{"compound": "PbI2(0001) (P6_3mc)/Al2O3(0001) (R-3c) junction", "method": "r²SCAN+rVV10 with HSE06 band edges", "hole barrier from PbI2 into Al2O3 [eV]": -0.140, "electron barrier from Al2O3 into PbI2 [eV]": -6.14}
{"compound": "La2O2Se(0001) (P-3m1)/BaSnO3(100) (Pm-3m) junction, lattice match 3", "method": "r²SCAN+rVV10 with HSE06 band edges", "hole barrier from La2O2Se into BaSnO3 [eV]": 1.85, "electron barrier from BaSnO3 into La2O2Se [eV]": 2.53}
{"compound": "La2Zr2O7(110) (Fd-3m)/Sb2TeSe2(0001) (R3m) junction", "method": "r²SCAN+rVV10 with HSE06 band edges", "hole barrier from La2Zr2O7 into Sb2TeSe2 [eV]": -1.71, "electron barrier from Sb2TeSe2 into La2Zr2O7 [eV]": 3.33}
{"compound": "ZnTe(110) (F-43m)/CaO(100) (Fm-3m) junction", "method": "r²SCAN+rVV10 with HSE06 band edges", "hole barrier from ZnTe into CaO [eV]": 1.74, "electron barrier from CaO into ZnTe [eV]": -1.54}
{"compound": "GaN(11-20) (P6_3mc)/HfO2(100) (P4_2/nmc) junction", "method": "r²SCAN+rVV10 with HSE06 band edges", "hole barrier from GaN into HfO2 [eV]": 1.86, "electron barrier from HfO2 into GaN [eV]": -1.25, "observed": "the interface of GaN with HfO2: valence band offset = 0.3 eV (in size), conduction band offset = 1.7 eV (HfO2's edge is the higher, ALD HfO2, XPS)"}
{"compound": "F-43m BeTe(110) on P-4m2 AlInP2(100) [zincblende (110)], fit 2", "method": "hybrid DFT (HSE06)", "remark": "not checked against measurements", "hole barrier from BeTe into AlInP2 [eV]": 0.44, "electron barrier from AlInP2 into BeTe [eV]": 0.64}
{"compound": "Pnma Ca2SiO4(100) on F-43m AlAs(110)", "method": "r²SCAN+rVV10 with HSE06 band edges", "hole barrier from Ca2SiO4 into AlAs [eV]": -1.64, "electron barrier from AlAs into Ca2SiO4 [eV]": 2.31}
{"compound": "Cu2WS4(001) (I-42m)/CaSb2O6(10-12) (P-31m) junction", "method": "r²SCAN+rVV10 with HSE06 band edges", "hole barrier from Cu2WS4 into CaSb2O6 [eV]": 1.75, "electron barrier from CaSb2O6 into Cu2WS4 [eV]": -0.754}
{"compound": "RbLuO2(10-14) (R-3m)/KLuS2(10-14) (R-3m) junction, lattice match 3", "method": "r²SCAN+rVV10 with HSE06 band edges", "hole barrier from RbLuO2 into KLuS2 [eV]": -1.14, "electron barrier from KLuS2 into RbLuO2 [eV]": 0.751}
{"compound": "I-42d ZnSnP2(110) on I-42d ZnGeAs2(110)", "method": "r²SCAN+rVV10 with HSE06 band edges", "remark": "not checked against measurements", "hole barrier from ZnSnP2 into ZnGeAs2 [eV]": -0.45, "electron barrier from ZnGeAs2 into ZnSnP2 [eV]": 0.24}
{"compound": "Al2O3(0001) (R-3c)/Li2O(111) (Fm-3m) junction", "method": "r²SCAN+rVV10 with HSE06 band edges", "hole barrier from Al2O3 into Li2O [eV]": -1.33, "electron barrier from Li2O into Al2O3 [eV]": 0.202}
{"compound": "Zn2PN3(100) (Cmc2_1)/Si2N2O(100) (Cmc2_1) junction, lattice match 2", "method": "r²SCAN+rVV10 with HSE06 band edges", "hole barrier from Zn2PN3 into Si2N2O [eV]": 1.18, "electron barrier from Si2N2O into Zn2PN3 [eV]": -1.26}
{"compound": "BaO(100) (Fm-3m)/BaTe(100) (Fm-3m) junction", "method": "r²SCAN+rVV10 with HSE06 band edges", "hole barrier from BaO into BaTe [eV]": -0.885, "electron barrier from BaTe into BaO [eV]": 0.298}
{"compound": "Cu2CdGeS4(010) (Pmn2_1)/CaZn2As2(10-11) (P-3m1) junction", "method": "r²SCAN+rVV10 with HSE06 band edges", "hole barrier from Cu2CdGeS4 into CaZn2As2 [eV]": -1.68, "electron barrier from CaZn2As2 into Cu2CdGeS4 [eV]": -1.19}
{"compound": "InI(010) (Cmcm)/MgTa2O6(100) (P4_2/mnm) junction", "method": "r²SCAN+rVV10 with HSE06 band edges", "hole barrier from InI into MgTa2O6 [eV]": 4.37, "electron barrier from MgTa2O6 into InI [eV]": 1.34}
{"compound": "P63/mmc LiO(0001) on R3m MoS2(0001)", "method": "r²SCAN+rVV10 with HSE06 band edges", "hole barrier from LiO into MoS2 [eV]": 0.0401, "electron barrier from MoS2 into LiO [eV]": 2.99}
{"compound": "CdSnP2(110) (I-42d)/CdSnAs2(110) (I-42d) junction", "method": "r²SCAN+rVV10", "remark": "not checked against measurements", "hole barrier from CdSnP2 into CdSnAs2 [eV]": -0.29, "electron barrier from CdSnAs2 into CdSnP2 [eV]": 0.54}
{"compound": "I41/amd YPO4(100) on Fm-3m HfO2(111)", "method": "r²SCAN+rVV10 with HSE06 band edges", "hole barrier from YPO4 into HfO2 [eV]": -0.550, "electron barrier from HfO2 into YPO4 [eV]": 1.89}
{"compound": "ZrS3(001) (P2_1/m)/NaErS2(10-14) (R-3m) junction", "method": "r²SCAN+rVV10 with HSE06 band edges", "remark": "4f levels left out", "hole barrier from ZrS3 into NaErS2 [eV]": -0.94, "electron barrier from NaErS2 into ZrS3 [eV]": -2.11}
{"compound": "R3m ZrCl2(0001) on P42/mnm GeO2(100)", "method": "r²SCAN+rVV10 with HSE06 band edges", "hole barrier from ZrCl2 into GeO2 [eV]": 3.85, "electron barrier from GeO2 into ZrCl2 [eV]": 1.47}
{"compound": "Si3N4(10-10) (P31c)/CuBSe2(101) (I-42d) junction", "method": "r²SCAN+rVV10 with HSE06 band edges", "hole barrier from Si3N4 into CuBSe2 [eV]": -0.86, "electron barrier from CuBSe2 into Si3N4 [eV]": 2.94}
{"compound": "SrZn2As2(0001) (P-3m1)/ZnS(0001)A (P6_3mc) [4H polytype] junction", "method": "r²SCAN+rVV10 with HSE06 band edges", "hole barrier from SrZn2As2 into ZnS [eV]": 1.58, "electron barrier from ZnS into SrZn2As2 [eV]": -0.771}
{"compound": "ZnSe(100) (F-43m)/Cu2CdGeSe4(001) (I-42m) junction", "method": "r²SCAN+rVV10 with HSE06 band edges", "hole barrier from ZnSe into Cu2CdGeSe4 [eV]": 0.0128, "electron barrier from Cu2CdGeSe4 into ZnSe [eV]": 1.53}
{"compound": "Fm-3m PbTe(100) on Ia-3 Lu2O3(100)", "method": "r²SCAN+rVV10 with HSE06 band edges", "hole barrier from PbTe into Lu2O3 [eV]": 2.82, "electron barrier from Lu2O3 into PbTe [eV]": -2.51}